DFT-r2SCAN predicts that CuCd2InSe4 [Cm] (+1% biaxial strain in the (010) plane) has a distance from Cd to its farthest first-shell neighbor of 2.709 Å and an out-of-plane strain normal to (010) of -0.971 %.